DFT results

1. Cu3Au-type HfRh₃: vdW-DF3-opt2 enthalpy of formation -0.75 eV per atom
2. Al1 As2 Ni7 (I4/mmm): r2SCAN shear modulus μ 71.6 GPa, Young modulus 190 GPa, Poisson's ratio ν 0.33, crystallographic density D_x 7.95 g/cm³, bulk modulus −V(∂P/∂V) 181 GPa, elastic anisotropy (universal index) 1.0
3. Nb3TcO10 (I4/mmm): r2SCAN maximum local moment m_max 0.61 μ_B, magnetisation μ_0M 0.00 T, Fermi-level spin polarization magnitude 0.00 %, energetic preference for ferromagnetism over the lowest-lying alternative ordering -55 meV per magnetic atom
4. GaAs–a-ZrO₁.₇₁N₀.₁₉ interface: r2SCAN (remark: a learned potential made the glass; this method failed its lab check) density of the insulating layer 5.186 g/cm³, insulator's high-frequency relative permittivity ε_∞ 4.748
5. manganese(II) sulfite (P2₁/c): r²SCAN+U shifted to the HSE06 gap refractive index at 589 nm for light polarized along c 1.74, refractive index at 589 nm for light polarized along b 1.75, refractive index at 589 nm normal to the bc plane 1.82
6. F8 In2 Mn3 (C2/m): r²SCAN+U+rVV10 energy per unit area required to peel a layer from the bulk 11.3 meV Å⁻², exfoliation energy per atom 31 meV/atom, single-layer ionisation potential 5.92 eV, 1L electron affinity 2.02 eV, monolayer thickness excluding van der Waals radii 5.07 Å
7. Ca4 Ge1 N4 (P2₁/c), aluminum at the germanium position: r²SCAN with HSE06 band edges PL FWHM (300 K, electron capture, initial charge 0) 0.50 eV
8. Ca1 Mg6 Zr1 (P-6m2): r2SCAN enthalpy of formation 0.02 eV per atom
9. dolomite-type barium titanium borate, p-type conduction: r²SCAN + SOC Seebeck coefficient S at T = 300 K and doping concentration 1e+18 cm⁻³ 643 uV/K, Seebeck coefficient S at T = 300 K and doping concentration 1e+19 cm⁻³ 445 uV/K, Seebeck coefficient S at T = 300 K and doping concentration 1e+20 cm⁻³ 252 uV/K, Seebeck coefficient S at T = 300 K and doping concentration 1e+21 cm⁻³ 87 uV/K
10. Ni2 O4 Zn1 (I4₁/a), temperature: 600 K: r²SCAN+U phononic part of the thermal conductivity 9.5 W/mK, lattice thermal conductivity κ_pure of isotopically pure material 9.6 W/mK, lattice thermal conductivity at a grain size of 100 nm 6.4 W/mK, thermal diffusivity of the lattice 2.4 mm²/s, volumetric heat capacity at constant volume 3.89 MJ/(m³ K), heat-capacity-weighted anharmonic phonon linewidth as a percentage of frequency 2.4
11. Pt4 V1 (I4/m): PBEsol enthalpy of formation -0.38 eV per atom
12. Mg3Ni4In (P4/mmm): r2SCAN magnetisation μ_0M 0.12 T, DOS spin polarization at E_F -20 %
13. O1 Sc3 Sn1 (Pm-3m): LDA Poisson's ratio (Voigt–Reuss–Hill average) 0.336, aggregate compressional wave velocity V_P 5.694 km/s, transverse sound velocity v_t of the polycrystalline aggregate 2.829 km/s, Debye temperature from elastic constants 371.4 K
14. Ca1 Ge2 Pt2 (C2/m): r2SCAN g(E_F) 0.30 per eV per atom
15. GaN–a-B₀.₆Si₀.₄O₁.₇ interface: r²SCAN with hybrid band edges (remark: a learned potential made the glass) valence-edge offset (barrier for holes from the semiconductor into the insulator) 2.654 eV
16. Cu2 S1 Se2 Sn1 (Cmc2₁): r²SCAN + SOC (remark: The undoped crystal's own electrons and holes change the coefficient by 10 μV/K or more up to 10¹⁹ per cm³ at 300 K, up to 10²⁰ at 600 K and up to 10²⁰ at 900 K, and the second set's often at heavier doping and lower temperature too. Those values, of which some even have their sign reversed, hang on the gap, and on giving electrons and holes the same relaxation time. r2SCAN usually makes a gap too narrow. HSE06 gives these bands a gap of 0.43 eV) 300 K thermoelectric power (TEP) without doping -78 uV/K, 600 K thermoelectric power (TEP) without doping -75 uV/K, 900 K thermoelectric power (TEP) without doping -69 uV/K
17. TiCo4Ga5 (P4/mmm): r2SCAN Ti 3d contribution to N(E_F) in states per eV per Ti atom 1.12, Co 3d contribution to N(E_F) in states per eV per Co atom 0.60, Ga 4s contribution to N(E_F) in states per eV per Ga atom 0.013, Ga 4p contribution to N(E_F) in states per eV per Ga atom 0.13
18. amorphous Fe-B-Sc alloy (14 at.% B and 13 at.% Sc, balance Fe): r2SCAN (remark: a learned potential made the glass) mass density ρ_m 6.46 g/cm³
19. ordered Ba₁.₅Sr₀.₅Ag₂Se₃ (Cm): PBEsol lowest q = 0 optical phonon frequency ν_opt (minus sign if imaginary) 37.85 cm⁻¹
20. tetragonal NiF₂(100)/trigonal HfS₂(0001) stack: r²SCAN+rVV10 work of separation W_sep 0.27 J m-2, minimum interfacial distance 2.99 Å, interface dipole Δ 0.47 eV
21. Au1 C2 Ge1 Ti4 (P-6m2): r2SCAN d_NN(Ti–C) 2.12 Å, d_NN(Ti–Ge) 2.74 Å, d_NN(Ti–Au) 2.86 Å
22. 21R-silicon carbide, carbon interstitial: r²SCAN with HSE06 band edges number of unpaired electrons in the +2 charge state 0.00, number of unpaired electrons in the +1 charge state 1, number of unpaired electrons in the 0 charge state 2
23. Br6 In1 Lu1 (C2): r²SCAN+rVV10 V_zz at the Lu nucleus 1.32 ×10²¹ V/m², electric field gradient asymmetry η at the lutetium nucleus 0.30, abs(C_Q) for Lu 112 MHz, highest pure quadrupole resonance frequency of lutetium 23.7 MHz, V_zz at the In nucleus -0.44 ×10²¹ V/m², electric field gradient asymmetry η at the indium nucleus 0.31
24. ordered In₀.₂₅Ga₁.₇₅O₃ (P-1): r2SCAN bulk modulus B_0 174 GPa
25. BZO (R-3c), barium-site vacancy: r²SCAN with HSE06 band edges zero-phonon energy for electron capture at a centre of charge -1 4.06 eV, relaxation energy for electron capture in charge state -1 1.00 eV, mean phonon energy of the q → q − 1 electron-capture transition with q = -1 52 meV, HR factor S, lower limit (e⁻ capture, charge state -1) 19.0, classical activation energy for non-radiative electron capture by a centre of charge -1 2.35 eV, vertical emission energy for radiative electron capture by the -1 state 3.06 eV
26. ordered Hf₀.₅Zr₀.₅S₃ (Pm): r2SCAN electronic contribution to the dielectric constant from r2SCAN 6.89
27. Os1 P1 Zr1 (P-62m): r2SCAN g(E_F) 0.67 per eV per atom
28. yttrium(III) iodide (R-3): r²SCAN+rVV10 convex hull distance ΔE_hull 0.0 meV/atom, cohesive energy E_c 3.80 eV per atom, crystallographic density D_x 4.62 g/cm³, E_form (SOC) -1.604 eV per atom [experiment: cohesive energy 3.46 eV per atom (heats of formation), density 4.62 g/cm³ (trigonal), formation enthalpy -147.4 kcal/mol (298 K)]
29. Ga12 Nd2 Ni1 (P4/nbm): r2SCAN V_zz at the Ni nucleus -1.31 ×10²¹ V/m², electric field gradient asymmetry η at the nickel nucleus 0.00, abs(C_Q) for Ni 5.14 MHz, highest pure quadrupole resonance frequency of nickel 2.57 MHz
30. SrV6O11 (Cc): r²SCAN+U V_zz at the Sr nucleus -6.00 ×10²¹ V/m², electric field gradient asymmetry η at the strontium nucleus 0.14, abs(C_Q) for Sr 44.3 MHz, highest pure quadrupole resonance frequency of strontium 7.37 MHz
31. Ag1 Cu1 La2 Si2 (P-6m2): r2SCAN enthalpy of formation -0.63 eV per atom
32. Al2In2AsSb3 (C2): PBEsol bulk modulus B_0 52 GPa